DFT results

| Crystal | Space group | System | Method | Result | observed |
|---|---|---|---|---|---|
| K$_{2}$TeI$_{4}$ | P4/mmm, #123 | - | r2SCAN+rVV10 | density 3.89 g/cm³; energy above the convex hull of competing phases 50 meV per atom; cohesive energy of the solid 2.44 eV atom⁻¹ | - |
| KNiAsO$_{4}$ | R$\bar{3}$, #148 | - | PBE | density 3.69 g/cm³; energy above the convex hull of competing phases 27 meV per atom; cohesive energy of the solid 4.32 eV atom⁻¹ | - |
| rock-salt indium monotelluride | - | - | r2SCAN+rVV10 | density 6.79 g/cm³; energy above the convex hull of competing phases 48 meV per atom; cohesive energy of the solid 2.97 eV atom⁻¹; total DOS at the Fermi energy 0.45 per eV per atom | InTe (tetragonal, I4/mcm): density = 6.29 g/cm³ |
| SrMoSiO$_{5}$ | C2/c, #15 | - | r2SCAN+U | density 4.72 g/cm³; energy above the convex hull of competing phases 2 meV per atom | - |
| LiBaPd | P6$_{3}$/mmc, #194 | - | r2SCAN | density 5.16 g/cm³; energy above the convex hull of competing phases 47 meV per atom; cohesive energy of the solid 2.93 eV atom⁻¹; total DOS at the Fermi energy 0.69 per eV per atom | - |
| NiTa2S5 | Cmcm | - | PBE | density 5.32 g/cm³; energy above the convex hull of competing phases -29 meV per atom; cohesive energy of the solid 5.49 eV atom⁻¹; total DOS at the Fermi energy 0.19 per eV per atom | - |
| BaLaAlO$_{4}$ | P4/mmm, #123 | - | r2SCAN | density 6.36 g/cm³; cohesive energy of the solid 6.30 eV atom⁻¹ | - |
| BiAsSe$_{3}$ | R3m, #160 | - | rev-vdW-DF2 | density 6.68 g/cm³; energy above the convex hull of competing phases 29 meV per atom | - |
| KSi$_{2}$BO$_{6}$ | R3, #146 | - | r2SCAN | density 2.63 g/cm³; energy above the convex hull of competing phases 63 meV per atom; cohesive energy of the solid 6.13 eV atom⁻¹ | - |
| titanium monoxide | Fm$\bar{3}$m, #225 | - | PBE | density 5.41 g/cm³; cohesive energy of the solid 6.48 eV atom⁻¹; total DOS at the Fermi energy 0.63 per eV per atom | density = 4.88 g/cm³ (cubic NaCl type), cohesive energy = 6.42 eV per atom (cubic, atomization enthalpy at 298 K, thermochemical cycle) |
| BeGaF$_{5}$ | C2/c, #15 | - | r2SCAN+rVV10 | density 3.51 g/cm³; energy above the convex hull of competing phases 17 meV per atom; cohesive energy of the solid 4.80 eV atom⁻¹ | - |
| LiNiB | P2$_{1}$/c, #14 | - | r2SCAN | density 4.04 g/cm³; energy above the convex hull of competing phases -67 meV per atom; cohesive energy of the solid 4.50 eV atom⁻¹; total DOS at the Fermi energy 0.26 per eV per atom | - |
| Cs$_{5}$I$_{4}$Br | P4/m, #83 | - | r2SCAN+rVV10 | density 4.61 g/cm³; energy above the convex hull of competing phases 6 meV per atom; cohesive energy of the solid 2.97 eV atom⁻¹ | - |
| NaAg$_{2}$TaO$_{4}$ | P2/c, #13 | - | r2SCAN | density 7.00 g/cm³; energy above the convex hull of competing phases 28 meV per atom; cohesive energy of the solid 5.11 eV atom⁻¹ | - |
| alpha-rubidium carbonate | P6$_{3}$/mmc, #194 | - | r2SCAN | density 3.46 g/cm³; energy above the convex hull of competing phases 13 meV per atom; cohesive energy of the solid 4.81 eV atom⁻¹ | Rb2CO3 (P21/c): density = 3.47 g/cm³ |
| Fe$_{2}$NiGa | P4/nmm, #129 | - | PBE | density 8.36 g/cm³; energy above the convex hull of competing phases -2 meV per atom; cohesive energy of the solid 4.50 eV atom⁻¹; total DOS at the Fermi energy 0.49 per eV per atom | - |
| titanyl sulfate | P2$_{1}$/c, #14 | - | r2SCAN+rVV10 | density 3.24 g/cm³; energy above the convex hull of competing phases 23 meV per atom; cohesive energy of the solid 5.42 eV atom⁻¹ | TiO(SO4) (orthorhombic, Pmn21): density = 2.96 g/cm³ |
| scandium nickel borocarbide | I4/mmm, #139 | - | r2SCAN | density 5.43 g/cm³; energy above the convex hull of competing phases -8 meV per atom; cohesive energy of the solid 6.09 eV atom⁻¹; total DOS at the Fermi energy 0.54 per eV per atom | - |
| CaBi2Te2S2 | Pnma | - | rev-vdW-DF2 | density 6.45 g/cm³; energy above the convex hull of competing phases 146 meV per atom | - |
| TiTc | Pm-3m | - | r2SCAN | density 8.20 g/cm³; energy above the convex hull of competing phases -48 meV per atom; cohesive energy of the solid 6.00 eV atom⁻¹; total DOS at the Fermi energy 0.79 per eV per atom | - |
| ScCo | Pm$\bar{3}$m, #221 | - | PBE | density 5.66 g/cm³; energy above the convex hull of competing phases -53 meV per atom; cohesive energy of the solid 4.93 eV atom⁻¹; total DOS at the Fermi energy 0.30 per eV per atom | - |
| CsKTl$_{2}$F$_{6}$ | Fm$\bar{3}$m, #225 | - | r2SCAN | density 5.63 g/cm³; energy above the convex hull of competing phases 128 meV per atom; cohesive energy of the solid 3.41 eV atom⁻¹; total DOS at the Fermi energy 0.17 per eV per atom | - |
| Tl$_{2}$PtS$_{2}$ | Pnma, #62 | - | r2SCAN+rVV10 | density 9.26 g/cm³; cohesive energy of the solid 3.83 eV atom⁻¹ | - |
| VReCl$_{6}$ | Pmn2$_{1}$, #31 | - | r2SCAN+U | density 3.58 g/cm³; energy above the convex hull of competing phases 21 meV per atom | - |
| AuGaSiSe$_{4}$ | I$\bar{4}$, #82 | - | r2SCAN | density 5.80 g/cm³; cohesive energy of the solid 3.45 eV atom⁻¹ | - |
| Na2RhTiO6 | R3 | - | r2SCAN | density 4.04 g/cm³; energy above the convex hull of competing phases 89 meV per atom; cohesive energy of the solid 4.73 eV atom⁻¹ | - |
| spinel magnesium orthogermanate | - | +1.5% biaxial strain in the (001) plane | PBEsol | density 4.291 g/cm³; mean distance to the closest neighbouring atom 1.870 Å; minimum distance from Mg to its nearest neighbors 2.054 Å; longest center-to-vertex distance in the Mg coordination polyhedron 2.091 Å; strain perpendicular to the (001) plane -1.235 % | unstrained Mg2GeO4 (spinel, Fd-3m): density = 4.389 g/cm³ (single crystal, 298 K) |
| NiMn$_{2}$F$_{6}$ | P4$_{2}$/mnm, #136 | - | r2SCAN+U | density 4.17 g/cm³; energy above the convex hull of competing phases 3 meV per atom | - |
| NaLi3GeO4 | P21/m | - | PBE | density 3.10 g/cm³; energy above the convex hull of competing phases 20 meV per atom; cohesive energy of the solid 4.36 eV atom⁻¹ | - |
| MnB$_{2}$O$_{4}$ | Ama2, #40 | - | r2SCAN+U | density 3.97 g/cm³ | - |
| Sr$_{3}$In$_{11}$ | Immm, #71 | - | r2SCAN | density 6.36 g/cm³; energy above the convex hull of competing phases 7 meV per atom; cohesive energy of the solid 2.69 eV atom⁻¹; total DOS at the Fermi energy 0.38 per eV per atom | - |
| CdS2O7 | C2/c | - | r2SCAN+rVV10 | density 3.24 g/cm³; cohesive energy of the solid 4.11 eV atom⁻¹ | - |